Simulation summary

Crystal	Symmetry	System	Method	Result	observed
orthorhombic MgLaCsTe3	Cmcm, No. 63	element: Cs	a learned potential, harmonic, on a structure that the potential relaxed and DFT didn't	upper-to-lower edge frequency ratio of the lowest phonon band gap (machine-learning potential, 1 if no gap) 1.34; ZPE (MLIP) 20.1 meV atom⁻¹; vibrational entropy at 298 K by a learned potential 280.8 J/(mol K); Cs-projected average phonon frequency ⟨ω⟩ (ML potential) 50 cm-1	-
Na5Li3Nb8O24	R3	-	a learned potential, harmonic, on a structure that the potential relaxed and DFT didn't	upper-to-lower edge frequency ratio of the lowest phonon band gap (machine-learning potential, 1 if no gap) 1.18; ZPE (MLIP) 66.2 meV atom⁻¹; vibrational entropy at 298 K by a learned potential 768 J/(mol K)	-
NaTlO	R3m	-	a learned potential, harmonic, on a structure that the potential relaxed and DFT didn't	upper-to-lower edge frequency ratio of the lowest phonon band gap (machine-learning potential, 1 if no gap) 1.16; ZPE (MLIP) 35.7 meV atom⁻¹; vibrational entropy at 298 K by a learned potential 99.9 J/(mol K)	-
monoclinic Re2Bi4O13	Pc, No. 7	-	a learned potential, harmonic, on a structure that the potential relaxed and DFT didn't	upper-to-lower edge frequency ratio of the lowest phonon band gap (machine-learning potential, 1 if no gap) 1.05; ZPE (MLIP) 61.9 meV atom⁻¹; vibrational entropy at 298 K by a learned potential 532 J/(mol K)	-
CaAl2O4	P21/c	-	a learned potential, harmonic, on a structure that the potential relaxed and DFT didn't	upper-to-lower edge frequency ratio of the lowest phonon band gap (machine-learning potential, 1 if no gap) 1.04; ZPE (MLIP) 82.7 meV atom⁻¹; vibrational entropy at 298 K by a learned potential 112.7 J/(mol K)	standard entropy = 114 J/(mol K) (298 K)
triclinic Ca4Na3KB4O12	P1, No. 1	-	a learned potential, harmonic, on a structure that the potential relaxed and DFT didn't	upper-to-lower edge frequency ratio of the lowest phonon band gap (machine-learning potential, 1 if no gap) 1.36; ZPE (MLIP) 84.3 meV atom⁻¹; vibrational entropy at 298 K by a learned potential 458 J/(mol K)	-
orthorhombic ZrSeO3F2	Pnma, No. 62	-	a learned potential, harmonic, on a structure that the potential relaxed and DFT didn't	upper-to-lower edge frequency ratio of the lowest phonon band gap (machine-learning potential, 1 if no gap) 1.26; ZPE (MLIP) 66.4 meV atom⁻¹; vibrational entropy at 298 K by a learned potential 152.6 J/(mol K)	-
monoclinic Ca2LiSiN3	C2/c, No. 15	-	a learned potential, harmonic, on a structure that the potential relaxed and DFT didn't	upper-to-lower edge frequency ratio of the lowest phonon band gap (machine-learning potential, 1 if no gap) 1.02; ZPE (MLIP) 74.1 meV atom⁻¹; vibrational entropy at 298 K by a learned potential 121.1 J/(mol K)	-
Na5GeP3O12	R32	-	PET-MAD, harmonic, on a structure that the potential relaxed and DFT didn't	upper-to-lower edge frequency ratio of the lowest phonon band gap (machine-learning potential, 1 if no gap) 1.04; ZPE (MLIP) 79.9 meV atom⁻¹; vibrational entropy at 298 K by a learned potential 414 J/(mol K)	-
Sr2Ge2F	C2/m	-	PET-MAD, harmonic, on a structure that the potential relaxed and DFT didn't	upper-to-lower edge frequency ratio of the lowest phonon band gap (machine-learning potential, 1 if no gap) 1.07; ZPE (MLIP) 27.0 meV atom⁻¹; vibrational entropy at 298 K by a learned potential 185.0 J/(mol K)	-
rhombohedral Al2Na5KF12	R3, No. 146	-	a learned potential, harmonic, on a structure that the potential relaxed and DFT didn't	upper-to-lower edge frequency ratio of the lowest phonon band gap (machine-learning potential, 1 if no gap) 1.04; ZPE (MLIP) 53.1 meV atom⁻¹; vibrational entropy at 298 K by a learned potential 482 J/(mol K)	-
cubic TaAlBa2O6	Fm-3m, No. 225	-	a learned potential, harmonic, on a structure that the potential relaxed and DFT didn't	upper-to-lower edge frequency ratio of the lowest phonon band gap (machine-learning potential, 1 if no gap) 1.05; ZPE (MLIP) 63.6 meV atom⁻¹; vibrational entropy at 298 K by a learned potential 197 J/(mol K)	-
Cu3SbS3	R3m	element: Cu	PET-OMAD, harmonic (on a structure that the potential relaxed and DFT didn't)	upper-to-lower edge frequency ratio of the lowest phonon band gap (machine-learning potential, 1 if no gap) 1.43; ZPE (MLIP) 35.4 meV atom⁻¹; vibrational entropy at 298 K by a learned potential 238.7 J/(mol K); harmonic phonon heat capacity at 298 K calculated with a machine-learned potential 159.6 J/(mol K); Cu-projected average phonon frequency ⟨ω⟩ (ML potential) 132 cm-1; single-axis rms vibrational amplitude of copper at 298 K with a machine learning interatomic potential 0.134 Å	Cu3SbS3 (phase not stated): standard entropy = 269.5 J/(mol K) (298 K, EMF)
Li3AgTe2	P-4m2	element: Ag	PET-OMAD, harmonic (on a structure that the potential relaxed and DFT didn't)	upper-to-lower edge frequency ratio of the lowest phonon band gap (machine-learning potential, 1 if no gap) 1.73; ZPE (MLIP) 32.3 meV atom⁻¹; vibrational entropy at 298 K by a learned potential 220.2 J/(mol K); harmonic phonon heat capacity at 298 K calculated with a machine-learned potential 138.6 J/(mol K); Ag-projected average phonon frequency ⟨ω⟩ (ML potential) 71 cm-1; single-axis rms vibrational amplitude of silver at 298 K with a machine learning interatomic potential 0.172 Å	-
triclinic Sn2InCsTe6	P1, No. 1	element: Cs	a learned potential, harmonic, on a structure that the potential relaxed and DFT didn't	upper-to-lower edge frequency ratio of the lowest phonon band gap (machine-learning potential, 1 if no gap) 1.49; ZPE (MLIP) 18.2 meV atom⁻¹; vibrational entropy at 298 K by a learned potential 501 J/(mol K); Cs-projected average phonon frequency ⟨ω⟩ (ML potential) 43 cm-1	-
orthorhombic MoTiZr2Ge2	Immm, No. 71	-	a learned potential, harmonic, on a structure that the potential relaxed and DFT didn't	upper-to-lower edge frequency ratio of the lowest phonon band gap (machine-learning potential, 1 if no gap) 1; ZPE (MLIP) 36.6 meV atom⁻¹; vibrational entropy at 298 K by a learned potential 172.2 J/(mol K)	-
hexagonal InAu3Sb2	P-62m, No. 189	-	a learned potential, harmonic, on a structure that the potential relaxed and DFT didn't	upper-to-lower edge frequency ratio of the lowest phonon band gap (machine-learning potential, 1 if no gap) 1; ZPE (MLIP) 17.1 meV atom⁻¹; vibrational entropy at 298 K by a learned potential 291.6 J/(mol K)	-
trigonal Ti3O	P-31m, No. 162	-	PET-MAD, harmonic (on a structure that the potential relaxed and DFT didn't)	upper-to-lower edge frequency ratio of the lowest phonon band gap (machine-learning potential, 1 if no gap) 1.12; ZPE (MLIP) 52.6 meV atom⁻¹; vibrational entropy at 298 K by a learned potential 84.8 J/(mol K); harmonic phonon heat capacity at 298 K calculated with a machine-learned potential 84.4 J/(mol K)	-
monoclinic GaKS2	C2/c, No. 15	-	a learned potential, harmonic, on a structure that the potential relaxed and DFT didn't	upper-to-lower edge frequency ratio of the lowest phonon band gap (machine-learning potential, 1 if no gap) 1.38; ZPE (MLIP) 36.4 meV atom⁻¹; vibrational entropy at 298 K by a learned potential 130.4 J/(mol K)	-
CsFeZrF7	Cmcm	element: Fe	PET-OMat, harmonic (on a structure that the potential relaxed and DFT didn't)	upper-to-lower edge frequency ratio of the lowest phonon band gap (machine-learning potential, 1 if no gap) 1.04; ZPE (MLIP) 43.0 meV atom⁻¹; vibrational entropy at 298 K by a learned potential 300 J/(mol K); harmonic phonon heat capacity at 298 K calculated with a machine-learned potential 219 J/(mol K); Fe-projected average phonon frequency ⟨ω⟩ (ML potential) 176 cm-1; single-axis rms vibrational amplitude of iron at 298 K with a machine learning interatomic potential 0.101 Å	-
monoclinic PtHgO2	C2/m, No. 12	-	PET-MAD, harmonic (on a structure that the potential relaxed and DFT didn't)	upper-to-lower edge frequency ratio of the lowest phonon band gap (machine-learning potential, 1 if no gap) 1.2; ZPE (MLIP) 54.8 meV atom⁻¹; vibrational entropy at 298 K by a learned potential 112.4 J/(mol K); harmonic phonon heat capacity at 298 K calculated with a machine-learned potential 80.4 J/(mol K)	-
orthorhombic K2Se3	P2_12_12, No. 18	-	a learned potential, harmonic, on a structure that the potential relaxed and DFT didn't	upper-to-lower edge frequency ratio of the lowest phonon band gap (machine-learning potential, 1 if no gap) 1.43; ZPE (MLIP) 21.9 meV atom⁻¹; vibrational entropy at 298 K by a learned potential 214.0 J/(mol K)	-
SrCr4O6	P21/m	-	a learned potential, harmonic, on a structure that the potential relaxed and DFT didn't	upper-to-lower edge frequency ratio of the lowest phonon band gap (machine-learning potential, 1 if no gap) 1.04; ZPE (MLIP) 70.1 meV atom⁻¹; vibrational entropy at 298 K by a learned potential 188 J/(mol K)	-
hexagonal Pd3CaLi2	P6/mmm, No. 191	element: Ca	PET-MAD, harmonic (on a structure that the potential relaxed and DFT didn't)	upper-to-lower edge frequency ratio of the lowest phonon band gap (machine-learning potential, 1 if no gap) 1.45; ZPE (MLIP) 39.0 meV atom⁻¹; vibrational entropy at 298 K by a learned potential 193.2 J/(mol K); harmonic phonon heat capacity at 298 K calculated with a machine-learned potential 133.8 J/(mol K); Ca-projected average phonon frequency ⟨ω⟩ (ML potential) 130 cm-1; single-axis rms vibrational amplitude of calcium at 298 K with a machine learning interatomic potential 0.125 Å	-